| crystal | symmetry | functional | unit-cell volume (Z = 1) [Å³] |
|---|---|---|---|
| CaMn2O8 | P-3m1 | r2SCAN+U | 163.7 |